Fm-3m KCl(100) on Fm-3m BaS(100) by r²SCAN+rVV10 with HSE06 band edges → band offset VBM(film) − VBM(substrate) -2.39 eV, band offset CBM(film) − CBM(substrate) 1.14 eV
rhombohedral YI3(0001) deposited on monoclinic XeF4(100) by r²SCAN+rVV10 with HSE06 band edges → band offset VBM(film) − VBM(substrate) 2.93 eV, band offset CBM(film) − CBM(substrate) 1.66 eV